First-principles data

We ran r2SCAN on SrHf(PO4)2 (C2/m) and found that its unit cell volume (24 atoms) is 332.6 Å³.
We ran PBEsol on AsO₅W (Pnma, no. 62) and found that its unit cell volume is 427.3 Å³, its number of atoms in the cell is 28 and its volume per atom is 15.26 Å³.
When Ba₄O₃ (P6₃/mmc, no. 194) is calculated with r2SCAN+rVV10, the conventional cell volume (Z = 2) is 347.8 Å³.
When CdCl₆PbSr (P4₂nm, no. 102) is calculated with r2SCAN+rVV10, the unit-cell volume (Z = 2) is 541.8 Å³ and the volume per atom is 30.10 Å³.
We ran PBEsol on YLuBi (P4/nmm) and found that its unit cell volume (6 atoms) is 165.8 Å³.
We ran PBE on INdO (P4/nmm, no. 129) and found that its cell volume is 174.2 Å³ and its number of formula units Z is 2.
We ran EAM (force field) on AuCu₄ (I4/m, no. 87) and found that its unit-cell volume (Z = 2) is 129.1 Å³ and its volume per atom is 12.91 Å³.
We ran HSE06 on CuGe₂HfPd (I4̄m2, no. 119) and found that its unit cell volume (Z = 2) is 160.0 Å³.
We ran PBEsol on MnNbP2 (P-3m1) and found that its cell volume V is 55.50 Å³, its number of formula units Z is 1 and its volume per atom is 13.87 Å³.
We ran HSE06 on MoPt (P4/mmm, no. 123) and found that its unit cell volume (2 atoms) is 29.87 Å³.
When GaNiO₃ (P6₃/mmc, no. 194) is calculated with optB86b-vdW, the cell volume is 100.5 Å³ and the number of atoms in the cell is 10.
We ran PET-OMat-S (machine-learned potential) on AlCr₄CuSe₈ (F4̄3m, no. 216) and found that its unit cell volume (56 atoms) is 1166 Å³ and its volume per atom is 20.81 Å³.
When Cu₄La₃O₄S₂SbSe₂ (I4mm, no. 107) is calculated with PBEsol, the conventional cell volume is 526.8 Å³ and the number of atoms in the cell is 32.
We ran r2SCAN+rVV10 on BaC₂W (P1, no. 1) and found that its volume of the unit cell (64 atoms) is 1203 Å³.
We ran LDA on Nb5P6 (P63/mcm) and found that its volume of the unit cell (Z = 2) is 356.5 Å³.
We ran r2SCAN on Au₂GaTi (P4/mmm, no. 123) and found that its unit cell volume is 67.63 Å³ and its number of formula units Z is 1.
We ran r2SCAN on CuRh₃Sc₂Si₄ (C222, no. 21) and found that its unit cell volume is 304.0 Å³ and its number of formula units Z is 2.
We ran LDA on GeSi2C2Sn (Imm2) and found that its unit cell volume is 175.4 Å³ and its number of formula units Z is 2.
When AlGa₂NP₂ (I4̄m2, no. 119) is calculated with MS-PBEl (remark: doubtful: the cell isn't fully relaxed), the cell volume V (12 atoms) is 207.6 Å³.
We ran PET-OMAD-S (machine-learned potential) on omeiite (As₂Os) (Pnnm, no. 58) and found that its unit cell volume (6 atoms) is 101.3 Å³.
When B₃C₃Ca (R32, no. 155) is calculated with r2SCAN, the volume of the conventional unit cell (hexagonal axes, Z = 3) is 250.1 Å³ and the volume per atom is 11.91 Å³.
We ran r2SCAN on Ga₄Ta₂Y (I4/mmm, no. 139) and found that its unit cell volume (Z = 2) is 248.8 Å³.
When Bi₃Ga₂SbTl₂ (Pm, no. 6) is calculated with PET-OMat-S (machine-learned potential), the volume of the unit cell is 247.3 Å³, the number of atoms in the cell is 8 and the volume per atom is 30.92 Å³.
We ran r2SCAN+rVV10 on PbTaNbO6 (Cm) and found that its unit-cell volume (Z = 2) is 264.1 Å³.
We ran r2SCAN on GaPd₂Sc₃ (P4/mmm, no. 123) and found that its volume of the conventional unit cell (6 atoms) is 108.9 Å³ and its volume per atom is 18.14 Å³.
We ran PBEsol on Au₆MgZn (P4/mmm, no. 123) and found that its cell volume is 132.4 Å³ and its number of formula units Z is 1.
We ran HSE06 on MnO₃Si (C2/c, no. 15) and found that its volume of the conventional unit cell is 940.0 Å³ and its number of formula units Z is 16.
We ran PET-MAD-S 1.6 (machine-learned potential) on Bi₂PbSi (P3m1, no. 156) and found that its unit-cell volume (4 atoms) is 152.8 Å³.
We ran PBEsol on LaFeGe2 (P21/m) and found that its unit cell volume (Z = 2) is 150.0 Å³ and its volume per atom is 18.75 Å³.
We ran r2SCAN on Co₂NP₂Sr₂ (C2/m, no. 12) and found that its conventional cell volume is 243.6 Å³ and its number of atoms in the cell is 14.
We ran MACE-MPA-0 (machine-learned potential) on As₂BIn (R3m, no. 160) and found that its unit-cell volume (hexagonal axes, 12 atoms) is 261.8 Å³.
When HfTiCu (P4/mmm) is calculated with PET-OMat-S (machine-learned potential), the unit-cell volume is 102.4 Å³ and the number of formula units Z is 2.